Computed values

r2SCAN predicts that Pb2HfTiO6 (Fm-3m) has a volume of the conventional unit cell of 522.1 Å³ and a number of formula units Z of 4. r2SCAN gives Ag$_8$P$_2$Sb (C2/m, #12) a unit-cell volume of 416.0 Å³, a number of formula units Z of 2 and a volume per atom of 18.91 Å³. PET-MAD-S 1.6 (machine-learned potential) predicts that AgITe (C2/m, #12) has a unit cell volume of 398.5 Å³ and a number of atoms in the cell of 12. r2SCAN predicts that AcTiO3 (Pm-3m) has a conventional cell volume (Z = 1) of 63.80 Å³ and a volume per atom of 12.76 Å³. LDA gives CdHgZn2Te4 (R3m) a unit-cell volume (hexagonal axes, 24 atoms) of 724.7 Å³ and a volume per atom of 30.20 Å³. HSE06 predicts that LuBiWO$_6$ (lutetium bismuth tungsten oxide) (P2$_1$, #4) has a cell volume of 247.0 Å³, a number of formula units Z of 2 and a volume per atom of 13.72 Å³. r2SCAN predicts that Cs2ClF (P4/mmm) has a volume of the conventional unit cell (Z = 1) of 144.6 Å³. rigid-ion Morse (force field) gives Mg$_2$ZnO$_3$ (magnesium zinc oxide) (P4/nmm, #129) a unit cell volume (12 atoms) of 112.4 Å³. r2SCAN gives Sc$_4$Ni$_4$Ge$_7$ (scandium nickel germanide) (I4/mmm, #139) a unit cell volume of 915.6 Å³, a number of formula units Z of 4 and a volume per atom of 15.26 Å³. MACE-MPA-0 (machine-learned potential) gives Mn$_3$Fe$_3$GaGe (manganese iron gallium germanide) (P4mm, #99) a unit cell volume of 99.38 Å³ and a number of atoms in the cell of 8. LDA predicts that intermetallic Mn$_4$FeIr$_3$ (I4/mmm, #139) has a volume of the conventional unit cell (Z = 2) of 198.9 Å³. HSEsol predicts that cubic Laves phase HfMo$_2$ has a conventional cell volume (24 atoms) of 417.8 Å³. r²SCAN+U gives FeCr$_2$O$_4$ (iron chromium oxide) (I4$_1$/amd, #141) a cell volume (28 atoms) of 296.2 Å³. PET-OMat-S (machine-learned potential) gives BaMg$_2$P$_2$ (barium magnesium phosphide) (P$\bar{3}$m1, #164) a unit-cell volume (Z = 1) of 127.3 Å³. r2SCAN predicts that AuAlSe$_2$ (gold aluminum selenide) (C2/m, #12) has a unit-cell volume of 184.0 Å³ and a number of formula units Z of 2. PET-OMat-S (machine-learned potential) predicts that GeNiO$_3$ (R3c, #161) (remark: not the ground state) has a conventional cell volume (hexagonal axes) of 293.9 Å³, a number of atoms in the cell of 30 and a volume per atom of 9.798 Å³. r2SCAN predicts that intermetallic WNi$_3$ (P6$_3$/mmc, #194) has a cell volume of 92.99 Å³ and a number of atoms in the cell of 8. r²SCAN+rVV10 gives NbW$_2$MoS$_8$ (niobium tungsten molybdenum sulfide) (P3m1, #156) a unit-cell volume of 221.2 Å³ and a number of formula units Z of 1. MACE-MPA-0 (machine-learned potential) gives YScAl$_2$O$_6$ (yttrium scandium aluminum oxide) (P$\bar{3}$m1, #164) a conventional cell volume of 113.1 Å³ and a number of formula units Z of 1. r²SCANh predicts that NaLaS$_4$ (sodium lanthanum sulfide) (P4/nbm, #125) has a volume of the conventional unit cell (12 atoms) of 271.4 Å³ and a volume per atom of 22.62 Å³. PET-OMat-S (machine-learned potential) gives TiNiGe (titanium nickel germanide) (P$\bar{6}$2m, #189) a conventional cell volume (9 atoms) of 125.8 Å³. r2SCAN predicts that intermetallic LaAu$_4$Sn$_3$ (P4/mmm, #123) has a cell volume V of 190.4 Å³ and a number of atoms in the cell of 8. r2SCAN predicts that intermetallic HfCrAu$_6$ (P4/mmm, #123) (remark: not the ground state) has a unit cell volume (8 atoms) of 142.5 Å³. r2SCAN gives Ca$_4$STe$_4$Zn (Immm, #71) a volume of the unit cell of 585.2 Å³ and a number of formula units Z of 2.